lutetium trifluoride [#164] | rev-vdW-DF2 | calculated energy band gap: 6.50 eV